Simulation summary

crystal; space group; system; functional; remark; result
BaAg2SnS4; I222, orthorhombic; -2.4% axial strain in the [010] direction; r²SCAN; -; "E(ε) − E(0) 1.374 meV per atom; uniaxial normal stress (compression negative) -0.735 GPa"
Cu10InSn; C2/m; -1.6% biaxial strain in the (010) plane; r²SCAN; -; lowest zone-center optical phonon frequency (negative if imaginary) 40.00 cm⁻¹
GeBi2S4; R-3m, rhombohedral; at p = 1.5 GPa; r2SCAN+rVV10; -; lowest zone-center optical phonon frequency (negative if imaginary) -28.45 cm⁻¹
YSe(100) (Fm-3m)/GaSb(100) (F-43m); -; -; r2SCAN+rVV10 with HSE06 band edges; this method failed a lab check: a barrier's change between two metals on one substrate; "n-type Schottky barrier height 0.669 eV; p-type Schottky barrier height -0.0544 eV"
stannite-type silver zinc tin sulfide; -; -; r²SCAN; -; E_f -0.48 eV per atom
Zr3TlS; Pm-3m, cubic; -; r²SCAN; -; net spin moment 0.00 Bohr magnetons per atom
K2SbF5 (potassium pentafluoroantimonate(III)); Cmcm, orthorhombic; (130) surface, outermost layer 2 F, subsurface KSb, from the bulk band edges; HSE; -; surface ionization energy 6.89 eV
LiOH(001) (P4/nmm) deposited on Ba3SiO5(001) (I4/mcm); -; -; r2SCAN+rVV10; -; "work of separation per unit area 0.79 J m⁻²; minimum interfacial distance 0.97 Å; interface dipole (ID) 0.67 eV"